Computed values

According to DFT-r2SCAN, Y₃Pt₂CuIn₃ (P-62m, hexagonal) has an electrons per atom (filled shells, Y 4d) of 2.1, a band centre from the Fermi level (filled shells, Y 4d) of -2.52 eV, an electrons per atom (filled shells, Pt 5d) of 9.0, a band centre from the Fermi level (filled shells, Pt 5d) of -3.36 eV, an electrons per atom (filled shells, Cu 3d) of 9.7 and a band centre from the Fermi level (filled shells, Cu 3d) of -3.35 eV.

At the DFT-HSE06 level, BaNiO2 (Cmcm) (+2.4% biaxial strain in the (100) plane) shows a calculated smallest direct gap of 3.016 eV, a hole mass (harmonic mean over directions) of 1.880 m_e and a mean in-plane stress, positive in tension of 4.019 GPa.

At the r²SCAN with spin–orbit coupling level, PbC4NH5S2 (P-1) shows a valence spin splitting of 0.00 meV, a valence spin splitting coefficient α of 0.00 eV Å, a conduction spin splitting of 0.00 meV and a conduction spin splitting coefficient α of 0.00 eV Å.

At the DFT-HSE06 level, a Ba₂SiO₂S₂(010) slab (P2₁/m, monoclinic) (9.1-Å-thick slab) shows a calculated band gap of 4.30 eV.